Calculated properties

Crystal; Space group; Case; Theory; Remark; Volume [Å3/atom]
Sn6Fe6Tm; P6/mmm; -; r2SCAN meta-GGA; -; 17
AlPt2La2; C2/c; -; r2SCAN meta-GGA; -; 23
AuMgBa; P-62m; -1.5% uniaxial strain along [11-20]; SevenNet-0 (machine-learned potential); doubtful: it relaxed to a cell whose proportions differ from the given one's by over 8%; 30
Ru4MnTi5; P4/mmm; -; r2SCAN meta-GGA; -; 14
Al2Pd9Ta; P4/mmm; -; r2SCAN meta-GGA; -; 15
CoHf6Si2; P-62m; -; r2SCAN meta-GGA; -; 18
Ni4LaSb3O12; P1; -; r2SCAN+U+rVV10; -; 12
BiAgF4; I41/amd; -; r2SCAN+rVV10; -; 15
In3Sc2YSe6; C2/m; -; vdW-DF-cx; -; 26
ordered Ba0.75Ca0.25; P-6m2; -; HSE06 hybrid DFT; -; 61
AuTiB; P-3m1; -; MACE-MPA-0 (machine-learned potential); -; 14
Sn2Ru4VLu; P4/mmm; -; r2SCAN meta-GGA; -; 16
FeY3C; Cmcm; -; DFT (PBEsol); -; 20
CoCaN; P42/mmc; -; r2SCAN meta-GGA; -; 15
RhCo7; P-6m2; -; r2SCAN meta-GGA; -; 11
Sc2GeS4; Pnma; -; r2SCAN meta-GGA; -; 21
W5Ag; Cmmm; +1% biaxial strain in the (001) plane; DFT (PBEsol); -; 16
BaSb; C2/m; -; DFT (PBEsol); -; 38
Sn4Cu15; I-43d; -; r2SCAN meta-GGA; -; 14
ScYLa2O6; P21/c; -; MACE-MPA-0+D3(BJ) (machine-learned potential); -; 14
Al2PdFe; P4/mmm; -; SevenNet-0 (machine-learned potential); -; 13
CoFeHf2; Fm-3m; -; r2SCAN meta-GGA; -; 16
Y2Ni4GaGe3; P-4m2; -; r2SCAN meta-GGA; -; 16
Mo3W4; C2/m; -; DFT (PBEsol); -; 16